Calculated properties

## α-quartz silica (No. 154), magnesium–fluorine defect pair (Mg_Si–F_i)
HSE06 results
remark: Mg_Si–F_i(-3) may not be converged; Mg_Si–F_i can rearrange into a lower defect
total magnetization for charge state q = -3: 0 Bohr magnetons

## alpha-aluminum oxide (No. 167), calcium–vacancy defect pair (Ca_Al–V_Al)
HSE06 results
remark: Ca_Al–v_Al(+3) can rearrange into a lower defect; the host may rearrange around Ca_Al–v_Al(+3); Ca_Al–v_Al can rearrange into a lower defect; another spin is within 0.1 eV
total magnetization for charge state q = +3: 5 Bohr magnetons